First-principles data

Ca₂Pt₃O₈ (R3̄m, rhombohedral) by r2SCAN + SOC (remark: The undoped crystal's own electrons and holes change the coefficient by 10 μV/K or more up to 10¹⁸ per cm³ at 900 K, and the second set's often at heavier doping and lower temperature too. Those values hang on the gap, and on giving electrons and holes the same relaxation time. r2SCAN usually makes a gap too narrow. HSE06 gives these bands a gap of 2.98 eV) -> undoped conductivity over relaxation time (900 K) 0.0013 ×10¹⁸ per Ω m s